According to r²SCAN, Mg2RhIrO6 (R3, #146) (at T = 300 K) has a frequency ω at which the normalized cumulative κL reaches 50% of 74 1/cm and a frequency ω at which the normalized cumulative κL reaches 90% of 147 1/cm.